DFT results

At the DFT (r2SCAN) level, Rb2K3OsO6 (space group C2/m) shows a cohesive energy with spin-orbit coupling of 3.92 eV/atom.
According to r2SCAN+U, VWO4 (space group Pbcn) has a formation energy of -2.28 eV/atom.
According to DFT (r2SCAN), Bi2Sr2O5 (space group Pnma) has a rms displacement along one axis at 0 K (Sr) of 0.041 Å, a rms displacement along one axis at 0 K (Bi) of 0.033 Å and a rms displacement along one axis at 0 K (O) of 0.064 Å.
According to DFT (r2SCAN), ordered CdSe0.5Te0.5 (space group I-42d) (at 1.5 GPa) has a lowest optical phonon at the zone centre (negative if imaginary) of 34.37 cm⁻¹.
According to r2SCAN+rVV10, HfCs6S4 (space group P63mc) has a mean Bader basin volume (Cs) of 44.0 Å³, a mean Bader basin volume (Hf) of 15.1 Å³ and a mean Bader basin volume (S) of 38.4 Å³.
At the hybrid DFT (HSE06) level, La on Ti's site in amorphous TiO2 (remark: this method missed its lab check; a learned potential made the glass) shows a standard deviation over sites of the vertical level above valence band (charge 0 to -1) of 0.32 eV.
At the r2SCAN+rVV10 level, PtCoO2(0001)/NdRhO3(011) (remark: this method failed a lab check: work of separation) shows a work of separation of 3.69 J/m².
According to DFT (PBEsol), AlZr2N (space group R-3m) has an elastic Debye temperature of 502.2 K.
At the DFT (r2SCAN) level, the (101) surface of Y4PtGa3 (space group Imm2) (ending in Ga over Y and Pt) shows a work function of 4.12 eV.
According to DFT (r2SCAN), Sn2K2Si2O7 (space group P-3m1) (300 K) has a lattice thermal conductivity of 3.8 W/(m K), an isotopically pure lattice thermal conductivity of 3.8 W/(m K), a lattice thermal conductivity in 100 nm grains of 2.9 W/(m K), a lattice thermal diffusivity of 1.9 mm²/s, an isochoric heat capacity of 1.96 MJ/(m³ K) and a heat capacity weighted anharmonic linewidth percent of frequency of 2.3.
At the DFT (r2SCAN) level, SnCaO2S (space group P4mm) shows a strongest Raman line of 423 cm-1, a strongest Raman line percent of area of 42, a strongest Raman line efficiency of 370 ×10⁻⁹ per cm per sr, a total Raman efficiency of 880 ×10⁻⁹ per cm per sr and a mean electronic permittivity of 4.45.
At the DFT (r2SCAN) level, Al14Tl3Mn12 (space group P4/mmm) shows a shear modulus of 38 GPa and a Young's modulus of 96 GPa.
At the DFT (r2SCAN) level, PdTe (space group P63mc) (remark: doubtful) shows a mean Fermi velocity of 5.576 10⁵ m/s.
According to r2SCAN+rVV10, Ba2GeSe2S2 (space group P21/m) has a volume of 29.0 Å³/atom.
According to MACE-MPA-0 (machine-learned potential), AlPt2Pd2 (space group C2/m) has a formation energy of -0.50 eV/atom.
According to DFT (r2SCAN), Sc3N2 (space group P-3m1) has a formation energy of -1.75 eV/atom.
According to r2SCAN+rVV10, CrPTe3 (space group C2/m) has a volume of 27.4 Å³/atom.
According to DFT (r2SCAN), NaLaC2O6 (space group Pmc21) has a bulk modulus of 76 GPa.
At the r2SCAN shifted to the HSE06 gap + spin-orbit coupling level, HgFrF3 (space group Pm-3m) shows a refractive index at long wavelengths of 1.73, an electronic permittivity of 2.98, a refractive index at 589 nm of 1.76, an onset of direct absorption at 1 per μm of 4.09 eV, a calculated onset above band gap of 1.84 eV and an onset of direct absorption at 10 per μm of 5.14 eV.
According to DFT (r2SCAN), Ta2HfN4 (space group Cmcm) has an interband ε2 (0.5 eV) of 27, an interband ε2 (0.75 eV) of 15, an interband ε2 (1 eV) of 13, an interband ε2 (1.25 eV) of 14, an interband ε2 (1.5 eV) of 14 and an interband ε2 (2 eV) of 7.1.
At the HSE06 with spin-orbit coupling where it matters, over all directions level, Cu2ZnGeTeS3 (space group P1) (carriers: electrons) shows an electron effective mass of 0.29 m_e.
At the DFT (r2SCAN) level, the Fe11Si (010) surface (space group Cmmm) (Fe3Si termination above 4 Fe) shows a work function of 4.58 eV.
At the DFT (r2SCAN) level, 2H-MoS2 (at 2 GPa) (remark: doubtful: it includes the strain energy of another functional's geometry) shows an enthalpy relative to the octahedral (1T) structure of -293.5 meV/atom.
At the DFT (r2SCAN) level, Zr9Al4O3 (space group P63/mmc) shows a shear modulus of 78.6 GPa, a Young's modulus of 198 GPa, a Poisson ratio of 0.26, a density of 5.99 g/cm³, a hydrostatic bulk modulus of 139 GPa and a universal anisotropy index of 0.12.
At the DFT (r2SCAN) level, SrGa2Sn2 (space group I4/mmm) shows a states at Fermi level with spin-orbit coupling of 0.32 per eV per atom.
At the r2SCAN with HSE06 band edges level, Al replacing Ge (Al_Ge) in Mg6GeO8 (space group Fm-3m) (remark: further charges may be stable) shows a transition level above valence band (0/-1) of 1.84 eV and a transition level below conduction band (0/-1) of 4.35 eV.
According to DFT (r2SCAN), AlCu2La (space group R-3m) has an elastic constant (C11) of 147 GPa, an elastic constant (C12) of 50.7 GPa, an elastic constant (C13) of 53.0 GPa, an elastic constant (C33) of 97.6 GPa, an elastic constant (C44) of 15.7 GPa and an elastic constant (C14) of -4.9 GPa.
According to DFT (r2SCAN), ZnIn14Sn (space group P4/mmm) has a colour CIELAB (L*) of 96, a colour CIELAB (a*) of 0.00, a colour CIELAB (b*) of 0.00 and a colour CIELAB (C*) of 0.00.
According to DFT (r2SCAN), ordered Mg0.5Zn0.5O (space group P3m1) (+1.5% axial strain in the [11-20] direction) has a volume of 11.9 Å³/atom.
According to rVV10, C3H20Cl2N2O5Pt (space group P-1) (at 0.5 GPa) (remark: without LO-TO splitting) has a highest zone-center phonon of 3605 cm-1.
At the DFT (r2SCAN) level, CuScS2 (space group Pnma) (at 300 K) shows a lattice thermal conductivity within one 100 nm grain (a) of 1.4 W/(m K), a lattice thermal conductivity within one 100 nm grain (b) of 1.8 W/(m K) and a lattice thermal conductivity within one 100 nm grain (c) of 1.3 W/(m K).
At the DFT (r2SCAN) level, Ir4MgLa2As3 (space group P-4m2) shows a volume of 18.8 Å³/atom.